Simulation summary

CaPtGe (space group Imm2)
functional: HSE06
calculated band gap: 0.00 eV

Cu8 In2 Pb1 Sb4 Sn1 (space group Cmmm, #65), lattice fixed to that of Au8In2SnPbSb4
functional: HSE06
calculated band gap: 0.00 eV

Ba2 Ir1 Se6 Sr1 (space group Fm-3m, #225)
functional: MS2
remark: doubtful: a missing or small moment may come from starting with too little spin, or none
calculated band gap: 0.00 eV

Hg3PbS3Te (space group Pmn21)
functional: HSE06
calculated band gap: 1.41 eV

SeF6 (space group Im-3m), at 8 GPa
functional: HSE06+D3
calculated band gap: 7.05 eV

chromium orthophosphate (space group P-1, #2)
functional: HSE06
calculated band gap: 3.62 eV

Al7 Au2 Zr3 (space group R-3m, #166)
functional: r2SCAN
calculated band gap: 0.00 eV

Mn2TiO4 (space group P4322)
functional: HSE06
calculated band gap: 2.77 eV